Simulation summary

Calculations on In₅P₂As₂Sb (Cm) with PET-OMat-S (machine-learned potential) yield a unit cell volume of 591.1 Å³ and a number of formula units Z of 2.

Calculations on Ca₄H₂F₂Br₃Cl (Fmm2) with SevenNet-0+D3(BJ) (machine-learned potential) (remark: doubtful: it relaxed to a cell whose proportions differ from the given one's by over 8%) yield a unit cell volume of 887.3 Å³, a number of formula units Z of 4 and a volume per atom of 18.49 Å³.

Calculations on TiNi₄Pt₅ (P4/mmm) with r²SCAN (remark: doubtful) yield a unit cell volume (Z = 1) of 135.5 Å³.

Calculations on pyrite-type RhSe2 (Pa-3) with GGA-PBE yield a unit cell volume (Z = 4) of 225.0 Å³.

With r²SCAN, we obtain for LiY₃ (P6₃/mmc) a unit cell volume of 242.7 Å³ and a number of atoms in the cell of 8.

Calculations on Ba₄Mn₄Sn₃Ge (I4mm) with HSEsol (remark: not the ground state; doubtful) yield a unit cell volume (24 atoms) of 719.3 Å³.

Calculations on Ta7NbMo4 (I4/mmm) with SevenNet-l3i5 (machine-learned potential) yield a unit cell volume of 417.0 Å³, a number of atoms in the cell of 24 and a volume per atom of 17.38 Å³.

Calculations on Zr₅VC₆ (P-3m1) with GGA-PBEsol yield a unit cell volume (Z = 1) of 144.4 Å³.